DFT results

crystal & space group & functional & remark & total magnetic moment per formula unit [Bohr magnetons] \\
\hline
ScTeI & R3m & r²SCAN+rVV10 & - & 0.00 \\
Hf$_2$Co$_2$Ni$_5$ & C2/m & r2SCAN & - & 0.00 \\
K$_2$MoCrAs$_2$ & P$\bar{6}$ & r2SCAN & the magnetic order is undecided & 0.68 \\
Mn$_3$CoRu$_4$ & P6$_3$/mmc & r2SCAN & - & 0.00 \\
Ba2PdMoTe4 & P-1 & r2SCAN & - & 0.00 \\
Mg$_3$CuHg$_5$ & I4mm & r2SCAN & - & 0.00 \\
tungsten disilicide & Fddd & r2SCAN & - & 0.00 \\
Li$_2$NiAl & F$\bar{4}$3m & r2SCAN & - & 0.00 \\
Mo$_2$NiPt$_3$ & Pmmm & r2SCAN & - & 0.00 \\
Sc2Ti3Ir & R-3m & HSE06 & another spin order may be lower & 4.75 \\
Hf$_5$Sn$_2$Te$_3$S$_9$ & Cm & r2SCAN & - & 0.00 \\
Na2SnS2 & Pnma & r²SCAN+rVV10 & - & 0.00 \\
ScMn$_5$Pt$_6$ & Cmmm & r2SCAN & - & 0.00 \\
Mg$_4$NiRh$_6$As$_6$ & P4$_2$/mmc & r2SCAN & - & 0.00 \\
ThMnB$_4$ & Pbam & r2SCAN & - & 0.00 \\
CoPtPdZn & Pmm2 & PBEsol & another spin order may be lower & 2.34 \\